First-principles data

formula & space group & case & functional & result \\
\hline
Cs2WS4 & Pnma & at T = 300 K & r2SCAN+rVV10 & 100 × F_cubic/F_harmonic at classical thermal displacements 19; four-phonon share of heat-carrying phonon scattering in per cent 16; coherences' conductivity κC as a percentage of total lattice thermal conductivity 25 \\
PmMgIr & P2_1/m & - & r²SCAN & volumetric mass density 9.38 g/cm^3; ΔE vs. competing phases -49 meV atom⁻¹; DOS at the Fermi level 0.33 per eV per atom \\
Nb4RhPt3 & C2/m & - & r²SCAN & Nb 4d PDOS per atom integrated over occupied states 4.2; occupied Nb 4d band center relative to the Fermi level -2.51 eV; Rh 4d PDOS per atom integrated over occupied states 8.2; occupied Rh 4d band center relative to the Fermi level -2.97 eV; Pt 5d PDOS per atom integrated over occupied states 8.8; occupied Pt 5d band center relative to the Fermi level -4.17 eV \\
Ca8Fe3N8 & C2/m & - & r²SCAN & ħω_p 0.96 eV; square root of the mean-square Fermi velocity 2.19 ×10⁵ m/s; ρλ 121 ×10⁻¹⁶ Ω m²; minimum unscreened plasma frequency 0.61 eV; highest plasma frequency ωp in any direction 1.17 eV; resistivity scaling figure of merit ρλ for the best axis 80.3 ×10⁻¹⁶ Ω m² \\